Computed values

When HoRe2 (P63/mmc) is calculated with r2SCAN, the highest phonon frequency ω$_{max}$ is 222 1/cm, the average phonon frequency is 127 1/cm, the θ$_{D}$ (from mean phonon frequency) is 244 K, the largest phonon band gap is 0 1/cm, the zero-point energy is 23.6 meV atom⁻¹ and the heat capacity per unit mass at constant volume and 298 K is 0.135 kJ/(kg K).
When electron carriers in monoclinic Ca$_{5}$B$_{3}$O$_{9}$F (Cm) is calculated with r2SCAN + SOC, the absolute Seebeck coefficient S(T = 300 K) at doping level N = 1e+18 cm⁻³ is -429 μV/K, the absolute Seebeck coefficient S(T = 300 K) at doping level N = 1e+19 cm⁻³ is -236 μV/K, the absolute Seebeck coefficient S(T = 300 K) at doping level N = 1e+20 cm⁻³ is -82 μV/K and the absolute Seebeck coefficient S(T = 300 K) at doping level N = 1e+21 cm⁻³ is -16 μV/K.
When β-TeO$_{3}$ is calculated with r2SCAN, the minimum tellurium–oxygen bond distance d$_{min}$ is 1.92 Å.
When monoclinic Ru$_{2}$Y$_{5}$O$_{12}$ (C2/m) is calculated with r2SCAN, the √⟨u_a²⟩ of Y at 298 K is 0.062 Å, the rms vibrational amplitude of Y in the b direction at 298 K is 0.066 Å, the Y c-axis RMS displacement at 298 K is 0.063 Å, the √⟨u_a²⟩ of Ru at 298 K is 0.055 Å, the rms vibrational amplitude of Ru in the b direction at 298 K is 0.055 Å and the Ru c-axis RMS displacement at 298 K is 0.057 Å.
We ran r2SCAN+rVV10 with HSE06 band edges on In vacancy in InAl3Sb4 (P-43m) and found that its emission linewidth at 300 K for electron capture by the -1 charge state is 0.22 eV.
When HgSnZn$_2$Te$_4$ (C2/m) is calculated with r2SCAN, the enthalpy of formation is -0.21 eV/atom.
We ran r2SCANh on Ba2Bi2O2Te3 (C2/m) (remark: without LO-TO splitting) and found that its ω$_{max}$(Γ) is 523 1/cm.
When InTaSe2 (P-6m2) is calculated with r2SCAN, the calculated energy gap including spin-orbit interaction is 0.00 eV.
When Ta4BSe5 (C2/m) is calculated with r2SCAN, the compression modulus is 77 GPa.
We ran r2SCAN on M'-TaTmO$_{4}$ and found that its bulk/shear modulus ratio is 2.04, its longitudinal speed of sound is 5.20 km s⁻¹, its shear sound velocity is 2.83 km s⁻¹, its average acoustic velocity is 3.16 km s⁻¹, its Debye temperature T$_{D}$ is 413 K and its minimum phonon thermal conductivity is 1.2 W/(m K).
We ran r2SCAN on orthorhombic Au$_{2}$La$_{4}$O (Cmce) and found that its number of electrons in occupied 5d states per La atom is 2.1, its band center ε_5d − E$_{F}$ of occupied La states is -1.95 eV, its number of electrons in occupied 4f states per La atom is 0.2, its band center ε_4f − E$_{F}$ of occupied La states is -2.59 eV, its number of electrons in occupied 5d states per Au atom is 9.5 and its band center ε_5d − E$_{F}$ of occupied Au states is -4.97 eV.
When hexagonal Co$_{6}$TiP$_{4}$ (P$\bar{6}$m2) is calculated with r2SCAN, the T$_{C}$ is 197 K, the magnetic ordering temperature in the mean-field approximation is 292 K, the Curie–Weiss θ is 292 K and the magnon bandwidth is 356 meV.
We ran r2SCAN on hexagonal CoCa$_{6}$N$_{5}$ (P6$_{3}$/mcm) (at 600 K) and found that its cubic anharmonic force as a percentage of the harmonic force at classical thermal displacements is 25, its four-phonon percentage of the total scattering rate of heat-carrying phonons is 17 and its off-diagonal contribution to lattice thermal conductivity in percent is 25.
When orthorhombic Si$_{2}$N$_{2}$O (110) grown on cubic ZnS (110) is calculated with r2SCAN+rVV10, the work of interfacial separation is 0.81 J/m2, the shortest interfacial contact distance is 1.92 Å and the interface dipole (ID) is 0.83 eV.
When trigonal Sr$_{3}$S$_{2}$Se (P$\bar{3}$m1) is calculated with LDA, the lowest optical phonon frequency at Γ (imaginary shown as negative) is 88.93 1/cm.
We ran r2SCAN+rVV10 on a ZrSeS/PdS$_{2}$ van der Waals heterostructure and found that its adhesion energy is 14.6 meV/Å^2, its vertical distance between the layers is 3.17 Å and its interfacial dipole shift is 0.126 eV.